Calculated properties

r²SCAN gives SrZn₂ [No. 189] a magnetic moment per formula unit of 0.23 μB. r²SCAN predicts that Tc₄Al₁₁ [No. 2] has a magnetic moment per formula unit of 0.00 μB. GGA-PBEsol predicts that Pt₂FeCo [No. 44] has a magnetic moment per formula unit of 5.47 μB. GGA-PBE predicts that ErNi2Ge2 [I4/mmm] (remark: 4f moments left out) has a magnetic moment per formula unit of 0.00 μB. GGA-PBEsol gives TiFe₆Si₆ [No. 65] a magnetic moment per formula unit of 0.00 μB. r²SCAN+U+rVV10 predicts that Cs₃MnBr₅ [No. 140] (remark: the magnetic order is undecided) has a magnetic moment per formula unit of 5.00 μB. HSE predicts that MnNiF₆ [No. 148] has a magnetic moment per formula unit of 5.00 μB. LDA (VWN) predicts that Mn₃PtNi₂Sb₃ [No. 156] has a magnetic moment per formula unit of 12.00 μB. GGA-PBEsol gives InFe₃O₆ [No. 146] (remark: another spin order may be lower) a magnetic moment per formula unit of 5.0 μB. r²SCAN predicts that CoPdAu₂In [No. 156] (remark: not the ground state) has a magnetic moment per formula unit of 2.14 μB. r²SCAN+rVV10 predicts that Ra2RuH6 [Fm-3m] has a magnetic moment per formula unit of 0.00 μB. r²SCAN+rVV10 predicts that Zn₂P₂S₆ [No. 12] has a magnetic moment per formula unit of 0.00 μB. r²SCAN predicts that Ru2Si3 [Pca21] has a magnetic moment per formula unit of 0.00 μB. r²SCAN+rVV10 predicts that Li3Mg2Fe2N4 [C2] has a magnetic moment per formula unit of 1.00 μB. GGA-PBE gives Ti₃Co₂SiP₂ [No. 63] a magnetic moment per formula unit of 0.00 μB. HSE predicts that MnSeSN₃Cl₂ [No. 2] (remark: another spin order may be lower) has a magnetic moment per formula unit of 2.0 μB. GGA-PBE predicts that YNi₂B₂ [No. 15] has a magnetic moment per formula unit of 0.00 μB. rev-vdW-DF2+SOC predicts that VNiPt₂ [No. 123] has a magnetic moment per formula unit of 1.10 μB. r²SCAN predicts that Ba₃Sc₁₀Ru₈ [No. 63] (remark: the magnetic order is undecided) has a magnetic moment per formula unit of 0.00 μB. vdW-DF-cx predicts that Nb₂Co₃NiSi₄ [No. 115] has a magnetic moment per formula unit of 0.14 μB. r²SCAN+rVV10 predicts that TlLuS₂ [No. 160] has a magnetic moment per formula unit of 0.00 μB. PBE+U gives LaMnO₃ [No. 62] a magnetic moment per formula unit of 4.0 μB. r²SCAN+rVV10 gives MoTe₂ [No. 31] a magnetic moment per formula unit of 0.00 μB. r²SCAN gives WMn₂Ga [No. 123] (remark: another spin order may be lower) a magnetic moment per formula unit of 5.31 μB. HISS gives inverse Heusler Fe2CoSi [F-43m] (remark: doubtful: the run may have ended in a false, metastable or unconverged electronic or spin state) a magnetic moment per formula unit of 6.97 μB. r²SCAN predicts that Ni₃Pb₂S₂ [No. 199] (remark: the magnetic order is undecided) has a magnetic moment per formula unit of 0.23 μB. GGA-PBEsol predicts that rutile MoO₂ [No. 136] (remark: doubtful: the cells may differ in a second way, such as a distortion that only some of them made, so their differences needn't come from the stated change) has a magnetic moment per formula unit of 1.85 μB. r²SCAN predicts that V₃As₂ [No. 83] has a magnetic moment per formula unit of 1.0 μB. HSE gives Ba₃FeN₃ [No. 176] a magnetic moment per formula unit of 0.00 μB. r²SCAN gives CaSn₃F₁₂ [No. 4] a magnetic moment per formula unit of 0.00 μB. r²SCAN gives HfRuH₃ [No. 63] a magnetic moment per formula unit of 0.00 μB. r²SCAN predicts that Lu₃HfPt₄Sn₄ [No. 121] has a magnetic moment per formula unit of 0.00 μB.